Calculated properties

* tetragonal Zn2AuAl (space group P4/mmm): DFT-r2SCAN cell volume V 62.04 Å³, number of atoms in the cell 4
* rhombohedral SrCaNI (space group R-3m): PET-OMat-S (machine-learned potential) cell volume V (hexagonal axes) 606.2 Å³, number of formula units Z 6
* Zr3TiBi2P2 (space group P3m1): SG4 cell volume V 163.9 Å³, number of formula units Z 1
* tetragonal Cs5GdS4 (space group P-4m2): DFT-PBE cell volume V 921.2 Å³, number of formula units Z 2
* rhombohedral AgAsO3 (space group R3m): DFT-PBEsol (remark: doubtful) cell volume V (hexagonal axes, Z = 3) 209.6 Å³, volume per atom 13.97 Å³
* TaCrNi (space group Amm2): DFT-r2SCAN cell volume V (24 atoms) 321.8 Å³
* trigonal Cs3HgZn2F9 (space group P-3m1): DFT-r2SCAN cell volume V 242.7 Å³, number of atoms in the cell 15
* trigonal ordered Zr0.25Ti0.75Re2 (space group P3m1): DFT-PBEsol cell volume V (12 atoms) 194.4 Å³, volume per atom 16.20 Å³
* monoclinic TaCl5 (space group C2/m): B3LYP (remark: it relaxed far from the starting structure) cell volume V 7456 Å³, number of formula units Z 12
* Rb2YbPt6 (space group R-3m): DFT-r2SCAN cell volume V (hexagonal axes, Z = 3) 636.4 Å³, volume per atom 23.57 Å³
* hexagonal SrZnSi (space group P-6m2): DFT-HSE06 cell volume V (Z = 1) 72.96 Å³, volume per atom 24.32 Å³
* cubic YRhPdZn (space group F-43m): DFT-PBEsol cell volume V (Z = 4) 264.8 Å³
* AlInSi2S6 (space group P312): PET-OMAD-S+D3(BJ) (machine-learned potential) cell volume V 192.6 Å³, number of formula units Z 1
* tetragonal V4PtZn (space group P4/mmm): PET-OMat-S (machine-learned potential) cell volume V (Z = 1) 84.05 Å³
* rhombohedral LiPbF3 (space group R3m): MS1 cell volume V (hexagonal axes, 15 atoms) 188.1 Å³
* orthorhombic Zr3InB4 (space group Pmmm): DFT (LDA) cell volume V (Z = 1) 100.5 Å³, volume per atom 12.56 Å³
* trigonal ordered Ge0.375Si0.625 (space group P3m1): PET-OMat-S (machine-learned potential) cell volume V (8 atoms) 172.4 Å³
* FeCoPb (space group P63/mmc): DFT-PBEsol cell volume V 88.43 Å³, number of formula units Z 2
* tetragonal LiBeAs (space group P4/nmm): r2SCAN+rVV10 cell volume V (Z = 2) 85.80 Å³
* β1-Cu3Al (space group Fm-3m): DFT (LDA) cell volume V (Z = 4) 186.3 Å³, volume per atom 11.64 Å³
* tetragonal Sc2Ru4GaTl (space group P4/mmm): DFT-PBEsol cell volume V 124.5 Å³, number of formula units Z 1
* monoclinic Cu2Sn2Te3 (space group P21/c): rev-vdW-DF2 cell volume V 357.0 Å³, number of atoms in the cell 14
* trigonal HfZrTi2Mn8 (space group P3m1): DFT-r2SCAN cell volume V 183.4 Å³, number of formula units Z 1
* GaVO4 (space group F-43m): LDA+U cell volume V 524.4 Å³, number of formula units Z 4, volume per atom 21.85 Å³